CsNa2TlCl6 [R3] by r²SCAN+rVV10 => in-plane (ab) electron effective mass 1.2 m₀, electron effective mass along the c axis 3.0 m₀
Rb4Ce3PaS8 [R-3m] by r²SCAN+rVV10 => number of electrons in occupied 4p states per Rb atom 6.0, occupied Rb 4p band center relative to the Fermi level -12.73 eV, number of electrons in occupied 5d states per Ce atom 1.7, number of electrons in occupied 4f states per Ce atom 1.2, occupied Ce 4f band center relative to the Fermi level -0.99 eV, number of electrons in occupied 6d states per Pa atom 2.3
HgP2 [P4_32_12], self-localized hole by DFT (r2SCAN) (remark: no self-trapped carrier was found) => self-trapping energy E_ST 0.00 eV
ordered Ba0.5Sr0.25Ca0.25S [P2/m], uniaxial strain ε = +0.75% along [100] by DFT-PBEsol => total energy per atom referenced to zero strain 0.316 meV atom⁻¹, uniaxial stress (tension positive) 0.483 GPa